First-principles data

| formula | symmetry | method | result |
|---|---|---|---|
| orthorhombic FrCuUSe3 | Cmcm | r²SCAN+rVV10 | unit cell volume (Z = 4) 712.6 Å³ |
| orthorhombic Au4Zn2Ga | Cmcm | r²SCAN | unit cell volume (28 atoms) 469.6 Å³ |
| tetragonal CuCdO2 | I4/mcm | r²SCAN | unit cell volume 189.6 Å³; number of formula units Z 4 |
| tetragonal TaS4 | P4/mcc | SCAN | unit cell volume (10 atoms) 186.4 Å³ |
| rhombohedral Ge2TeSe | R3m | r²SCANh | unit cell volume (hexagonal axes) 313.1 Å³; number of formula units Z 3 |
| orthorhombic SrO2 | Immm | HSE | unit cell volume 91.91 Å³; number of atoms in the cell 6 |
| cubic CdSrCrSnO6 | F-43m | MACE-MPA-0 (machine-learned potential) | unit cell volume 501.2 Å³; number of formula units Z 4 |
| WTaCSi | R3m | GGA-PBE | unit cell volume (hexagonal axes, Z = 3) 163.9 Å³; volume per atom 13.66 Å³ |
| In2BiP | P-4m2 | PET-OMAD-S (machine-learned potential) | unit cell volume 124.4 Å³; number of formula units Z 1 |
| Bi2RuO5 | P21/c | r²SCAN+rVV10 | unit cell volume 409.0 Å³; number of formula units Z 4 |
| tetragonal AgCu7 | P4/mmm | OFR2 | unit cell volume (8 atoms) 96.30 Å³ |
| orthorhombic Hf2ZnAl | Pmmm | HSE | unit cell volume (4 atoms) 74.02 Å³ |
| trigonal ScAlBN3 | P3m1 | PET-OMat-S (machine-learned potential) | unit cell volume 125.0 Å³; number of atoms in the cell 12; volume per atom 10.42 Å³ |
| LaCoInO5 | Pbam | r²SCAN+U | unit cell volume (Z = 4) 415.7 Å³ |
| monoclinic Ca2CrOsO6 | P21/m | r²SCAN | unit cell volume (20 atoms) 222.8 Å³ |
| cubic CaLiYIn | F-43m | r²SCAN | unit cell volume 433.0 Å³; number of formula units Z 4; volume per atom 27.06 Å³ |
| monoclinic ordered Zr2In0.5Ga0.5 | C2/m | r²SCAN | unit cell volume 257.3 Å³; number of atoms in the cell 12 |
| orthorhombic TiNbSi4 | Amm2 | GGA-PBEsol | unit cell volume 171.1 Å³; number of formula units Z 2; volume per atom 14.26 Å³ |
| rhombohedral Ga2ScInN4 | R3m | PET-OMAD-S (machine-learned potential) | unit cell volume (hexagonal axes) 255.5 Å³; number of atoms in the cell 24 |
| triclinic Pd2Cu8Zn | P-1 | r²SCAN | unit cell volume 135.3 Å³; number of atoms in the cell 11 |
| tetragonal Ag4SeO5 | I4/m | r²SCAN | unit cell volume (20 atoms) 251.5 Å³ |
| zincblende Si0.5Ge0.5 | F-43m | WC | unit cell volume (8 atoms) 170.1 Å³ |
| hexagonal CsLaAu4 | P6/mmm | r²SCAN | unit cell volume (Z = 1) 177.0 Å³ |
| hexagonal Hf3N4 | P63/m | GGA-PBE | unit cell volume (Z = 2) 237.6 Å³ |